Computed values

ThSi2-type YSi2 in I41/amd (+1.5% biaxial strain in the (110) plane) was studied in GGA-PBEsol, where its lowest optical phonon at the zone centre (negative if imaginary) equals 98.27 cm⁻¹. Tl2MoCl6 in I4/mmm was studied in r2SCAN+U+rVV10, where its energy above hull equals 0.0 meV/atom, its density equals 5.09 g/cm³ and its formation energy with spin-orbit coupling equals -1.151 eV/atom. Within r²SCAN, AuLi8 in I4/mmm, no. 139 is found to have a density of 2.639 g/cm³, a mean distance to the nearest neighbour of 2.770 Å, a lattice constant a of 8.839 Å, a lattice constant c of 4.066 Å and a mean distance from the Li site to its 12 nearest neighbours of 2.941 Å. Within HSE06+BSE, tetragonal CHN (at p = 2 GPa) is found to have a binding energy of the lowest direct exciton of 3.577 eV, an energy of the lowest bright exciton of 5.586 eV and a refractive index at 589 nm with excitons of 1.708. Within HSE06 + spin-orbit coupling, holes in the valence band of SnWO4 in Pnna, no. 52 is found to have a Seebeck coefficient at 300 K (doping 1e+18 per cm³) of 706 μV/K, a Seebeck coefficient at 300 K (doping 1e+19 per cm³) of 508 μV/K, a Seebeck coefficient at 300 K (doping 1e+20 per cm³) of 310 μV/K and a Seebeck coefficient at 300 K (doping 1e+21 per cm³) of 122 μV/K. ordered AgIn0.5Ga0.5Se2 in I-4, no. 82 was studied in r2SCAN+rVV10 and r2SCAN, where its electron Frohlich coupling equals 0.227, its electron polaron binding equals 5.5 meV, its electron polaron mass equals 0.084 m_e, its hole Frohlich coupling equals 0.517, its hole polaron binding equals 12 meV and its mean longitudinal polar phonon equals 24 meV. half-Heusler TmPdBi was studied in r²SCAN, where its states at Fermi level with spin-orbit coupling equals 0.017 per eV per atom. Within r2SCAN+U+rVV10, HfTaMoO6 in P42nm, no. 102 is found to have a bulk modulus of 232 GPa. Within r²SCAN, Pr3ReO7 in Cmcm, no. 63 (remark: 4f levels left out) is found to have an energy above hull of 44 meV/atom, a density of 7.57 g/cm³, a net moment without 4f moments of 0.00 μB per formula unit and a formation energy with spin-orbit coupling of -3.021 eV/atom. Within r²SCAN, MnP-type NiSi in Pnma, no. 62 is found to have an energy given off on taking up solid Al of 0.70 eV per Al atom and a mass that the first step takes up as Al of 15.5 %. Within PET-MAD-S 1.6 (machine-learned potential), Pb_Si (site 1 of 7) in ordered Sn0.25Ge0.3125Si0.4375 in Cm, no. 8 (1 in every 14 substituted) is found to have a substitution energy of 0.71 eV. Ba2CdPuS5 in Cmc21, no. 36 was studied in r2SCAN+rVV10, where its theoretical least direct gap equals 0.82 eV and its theoretical band gap with spin-orbit coupling equals 0.47 eV.